With r²SCAN, we obtain for the scandium silver hafnium selenide ScAgHfSe₄ [Imma] a calculated Eg of 0.65 eV. Calculations on the (001) surface of SrHoCuFeO5 [P4mm] with r2SCAN+U (remark: may be polar) yield a γ_surf of 1.36 J/m². With HSE06, we obtain for Ba8As5F [I-4] an ε_inf of 7.61, an optical refractive index of 2.76, a birefringence δ of 0.105, a below-bandgap Fresnel reflectance of 0.219 and an electronic contribution to the polarizability of 77.9 Å³ per formula unit. With r2SCAN+rVV10, we obtain for tin-119 Mössbauer spectra of Cd₂Sn₂SbP₃ [C2] a Sn isomer shift relative to CaSnO₃ or SnO₂ of 1.72 mm/s, a ΔEQ(Sn) of 0.17 mm/s, a tin electric field gradient (Vzz) of -1.97 ×10²¹ V/m² and an EFG asymmetry parameter η at the Sn site of 0.67. Calculations on Cs₂Sn(IO₃)₆ [R3̄] (at 600 K) with r²SCAN yield a cutoff frequency for 50% of the phonon heat transport of 28 1/cm and a cutoff frequency for 90% of the phonon heat transport of 160 1/cm. With r2SCAN with HSE06 band edges, we obtain for Ni substituting for Nb (NiNb) in fergusonite lutetium orthoniobate [C2/c] (remark: further charges may be stable) a number of unpaired electrons per defect of charge +3 of 0.00, a number of unpaired electrons per defect of charge +2 of 3, a number of unpaired electrons per defect of charge 0 of 1, a number of unpaired electrons per defect of charge -1 of 4, a number of unpaired electrons per defect of charge -2 of 3 and a number of unpaired electrons per defect of charge -3 of 2. When Ba2SiSe4 (P21/m) is measured, the density is 4.9 g/cm³ (monoclinic, calculated from X-ray cell). With r2SCAN+rVV10, we obtain for Ba₂SiSe₄ [P2₁/m] a convex hull distance ΔE_hull of 0.0 meV per atom, a cohesion energy of 4.59 eV/atom and a crystal density of 4.89 g/cm^3. With SCAN, we obtain for the potassium gallium telluride KGaTe₂ [I4/mcm] a directional harmonic mean hole mass ⟨1/mh*⟩⁻¹ of 0.601 m₀. Calculations on NiRhTeO₆ [P4₂nm] with r2SCAN+U yield a local magnetic moment on Ni of 1.71 μ_B and a local magnetic moment on Rh of 0.52 μ_B. Calculations on the (010) surface of MgSiBP3 [Cc] with r²SCAN yield a γ_surf of 0.80 J/m². Calculations on AgHgBrF₂ [P2₁/m] with r2SCAN+rVV10 yield a convex hull distance ΔE_hull of 52 meV per atom, a cohesion energy of 2.55 eV/atom, a crystal density of 7.51 g/cm^3 and a formation energy per atom including spin-orbit coupling of -1.109 eV/atom. Calculations on NbCo2B2 [I4/mmm] with r²SCAN yield a bandwidth of hyperbolic dispersion of 0.00 eV and a mean imaginary dielectric constant ε₂ due to interband transitions at wavelengths of 800 to 2500 nm of 32. With r²SCAN, we obtain for In3Al2N4Sb [R3m] (at 3 GPa) a DOS near EF (about ±0.2 eV) of 0.120 states/eV per atom. With r²SCAN, we obtain for the scandium tantalum ruthenium boride Sc₃Ta₃Ru₁₀B₄ [Amm2] a n(B 2p) per atom summed over filled states of 2.4 and a boron 2p band centre (filled states only, Fermi level at zero) of -3.97 eV. Calculations on Sr₃Ni₄Zn₄ intermetallic [I4̄3m] with r²SCAN yield an imaginary dielectric function ε2 (interband only) at 0.5 eV of 82, an imaginary dielectric function ε2 (interband only) at 0.75 eV of 36, an imaginary dielectric function ε2 (interband only) at 1 eV of 37, an imaginary dielectric function ε2 (interband only) at 1.25 eV of 22, an imaginary dielectric function ε2 (interband only) at 1.5 eV of 20 and an imaginary dielectric function ε2 (interband only) at 2 eV of 11. With r²SCAN, we obtain for MgPdPt3 [P21/m] a n(Pd 4d) per atom summed over filled states of 9.4, a palladium 4d band centre (filled states only, Fermi level at zero) of -2.74 eV, a n(Pt 5d) per atom summed over filled states of 9.1 and a platinum 5d band centre (filled states only, Fermi level at zero) of -3.21 eV. Calculations on the niobium ruthenium boride Nb₂RuB₂ [P4/mnc] with r²SCAN yield a mean atomic volume of 11.8 Å^3/atom. Calculations on the (101̄) surface plane of alpha-gadolinium metaborate (outermost layer 2 O, subsurface B) with r²SCAN yield a calculated Eg(surface) of 3.94 eV. Calculations on the copper cobalt sulfide Cu₂CoS₃ [Pmmn] (-0.5% uniaxial strain along [001]) with GGA-PBEsol yield a mean atomic volume of 17.5 Å^3/atom. With r2SCAN+rVV10, we obtain for NiCoP2S6 [C2] a nickel electric field gradient (Vzz) of -0.44 ×10²¹ V/m², an EFG asymmetry parameter η at the Ni site of 0.64, a magnitude of the Ni quadrupole coupling constant of 1.73 MHz, a highest zero-field quadrupole resonance frequency of the Ni nuclei of 0.920 MHz, a cobalt electric field gradient (Vzz) of 11.2 ×10²¹ V/m² and an EFG asymmetry parameter η at the Co site of 0.04. With PBEsol+DMFT at 600 K with a fixed double counting, paramagnetic, we obtain for the vanadium manganese carbide VMnC [Pmn2₁] (double counting: fixed, bands: pbesol, kelvin: 600) a DMFT bandgap Eg in the PM phase of 0.0 eV, a DMFT mass enhancement of 1.70, a Sommerfeld constant per formula unit calculated within DMFT of 13.7 mJ/(mol K²), a largest dynamically screened local magnetic moment along a single axis in the paramagnetic phase (DMFT) of 0.86 μ_B and a largest DMFT instantaneous on-site magnetic moment (z component) of 2.20 μ_B. Calculations on a neutral vacant O site (VO) in Ba₂Si₃O₈ (dibarium trisilicate) [P2₁] (site 2a at 0.5 0.36 0.71, O-rich) with r²SCAN yield a defect formation energy without geometry optimisation of 6.63 eV and a Δμ_tot of 0.0 μ_B. With HSE06, we obtain for the (101̄2) surface plane of barium niobium oxide BaNb₄O₁₁ [P6₃22] (outermost layer O, subsurface O and 2 Nb, from the bulk band edges) a surface electron affinity χ of 3.30 eV. Calculations on the rubidium sodium neptunium bromide Rb₂NaNpBr₆ [P2₁/c] with r2SCAN+U yield a calculated minimum direct energy gap of 2.84 eV and a calculated band gap in the presence of spin-orbit coupling of 2.69 eV. Calculations on hole transport in D022 NbGa₃ with HSE06 + spin-orbit coupling yield a largest ratio of power factor to scattering time at 300 K of 3.4 ×10¹⁰ W/(m K² s), a largest ratio of power factor to scattering time at 600 K of 6.5 ×10¹⁰ W/(m K² s) and a largest ratio of power factor to scattering time at 900 K of 9.1 ×10¹⁰ W/(m K² s). Calculations on Co₂RuAl₂ intermetallic [C2/m] with LDA yield a DOS near EF (about ±0.4 eV) of 0.929 states/eV per atom, a spin polarisation of the electronic states near the Fermi level of -33.09 % and a maximum local spin moment of 1.181 μ_B. With GGA-PBEsol, we obtain for La₃Rh₂In₃ intermetallic [P6̄2m] a DOS near EF (about ±0.2 eV) of 0.712 states/eV per atom, a GH of 26.94 GPa, a Young's modulus E in the Hill approximation of 72.17 GPa, an elastic stiffness coefficient c11 of 108.5 GPa, an elastic stiffness coefficient c12 of 61.37 GPa and an elastic stiffness coefficient c13 of 60.94 GPa. Calculations on I4/mmm MoSi2(101) on P63/mmc Zr(0001) with r2SCAN+rVV10 yield an interface separation energy of 4.28 J/m², a minimum interfacial distance of 2.64 Å and a contact potential difference of 0.73 eV. With r²SCAN, we obtain for Y₁₂Co₆Cu intermetallic [Im3̄] a number of interstitial electrons per formula unit of 1.49. Calculations on the (010) surface of V4OF11 [P1] (ending in 2 F over V2F2, from the bulk band edges) with r2SCAN+U yield a surface electron affinity χ of 6.03 eV. With r²SCAN, we obtain for SrRuZnGa₂ intermetallic [P4/mmm] a gallium electric field gradient (Vzz) of -20.5 ×10²¹ V/m², an EFG asymmetry parameter η at the Ga site of 0.16, a magnitude of the Ga quadrupole coupling constant of 84.9 MHz and a highest zero-field quadrupole resonance frequency of the Ga nuclei of 42.6 MHz. Calculations on Ba vacancy in Ba2CaWO6 [I4/m] with r2SCAN with HSE06 band edges (remark: further charges may be stable) yield a PL FWHM (300 K, electron capture, initial charge -1) of 0.71 eV.